Calculated properties

PBE predicts that Cs4 Mn1 Pb1 Se4 [I222, orthorhombic] has a volume of the conventional unit cell of 828.0 Å³, a number of atoms in the cell of 20 and a volume per atom of 41.40 Å³.

PET-OMat-S (machine-learned potential) gives Ca2BiS [R-3m] a volume of the conventional unit cell (hexagonal axes) of 338.8 Å³ and a number of atoms in the cell of 12.

LDA predicts that Al3 S4 [Fd-3m, cubic] has a volume of the conventional unit cell (56 atoms) of 977.4 Å³.

r2SCAN gives Ge1 Si1 [R3m, rhombohedral] a volume of the conventional unit cell (hexagonal axes, 24 atoms) of 511.7 Å³.